Compound & Space group & Method & High-frequency dielectric constant ε∞ (r2SCAN) \\
\hline
TlBiO2 & No. 15 & r2SCAN & 5.24 \\
tolovkite (IrSbS) & - & r2SCAN & 14.47 \\